1. TaW3Al12 (space group Immm): PET-OMAD-S (machine-learned potential) volume of the conventional unit cell (Z = 2) 480.3 Å³
2. Co3Ru (space group P-6m2): r²SCAN volume of the conventional unit cell 46.28 Å³, number of formula units Z 1